Simulation summary

| crystal | symmetry | method | unit cell volume (8 atoms) [Å³] |
|---|---|---|---|
| In₂IrMg₄Ni | P6̄m2, No. 187 | HSE06 | 151.3 |